Computed values

Calculations on LiMg3Pt4 in P4/mmm with r2SCAN yield a bulk modulus B of 131 GPa.
Calculations on HfPdGa in P-62c with r2SCAN yield an avg. Bader vol. (Hf) of 14.0 Å³, an avg. Bader vol. (Pd) of 20.8 Å³ and an avg. Bader vol. (Ga) of 16.3 Å³.
With r2SCAN+SOC, we obtain for Cs₃HgCl₅ (cesium mercury chloride) in No. 62 a SOC-corrected r2SCAN band gap of 3.34 eV.
With r2SCAN, we obtain for a (235̄2)-oriented surface of Ag₇ZnF₁₂ (silver zinc fluoride) in No. 148 (top layer F (out of Ag₃ZnF₄), then F, F, Ag₂F₂, Ag₃ZnF₃ (out of Ag₃ZnF₄) and Ag₂F₂) an E_surf of 0.27 J/m^2.
With r2SCAN+U+rVV10, we obtain for LiFeBr₄ (lithium iron bromide) in No. 82 a mean atomic volume of 29.6 Å^3/atom.
Calculations on Hf2ON2 in P1 with HSE06 (remark: without LO-TO splitting) yield a highest Γ-point phonon frequency of 804 1/cm.
Calculations on NaSbTi2O6 in C2/m with PBEsol+U yield a hole eff. mass (directional harmonic avg.) of 1.058 m₀.
With r2SCAN, we obtain for Ba₂SrCaO₄ (barium strontium calcium oxide) in No. 10 a frequency of the lowest Γ-point optical mode (negative values denote imaginary frequencies) of 63.15 1/cm, a mean clamped-ion dielectric constant of 3.787 and an orientationally averaged refractive index in the long-wavelength limit of 1.946.
With r2SCAN+rVV10, we obtain for C₁₅H₁₆N₂O₄S in No. 2 a hole mass 22° off [011̄] of 14 m₀ and a hole mass 21° off [11̄1̄] of 26 m₀.
Calculations on Cu2AuSi in Pnma with r2SCAN yield a mean atomic volume of 14.1 Å^3/atom.
With r2SCAN+rVV10, we obtain for Cm(H₂PO₂)₃·H₂O in No. 2 an absolute local spin moment on curium including SOC of 6.30 μ_B and a total spin mag. moment incl. SO coupling of 6.84 μB per formula unit.
With r2SCAN+rVV10 with HSE06 band edges, we obtain for a vacant Bi site in Sr-Mg-Bi compound SrMg₂Bi₂ in No. 164 a 300 K emission peak width (FWHM) for capture of a VBM hole by the 0 charge state of 0.26 eV.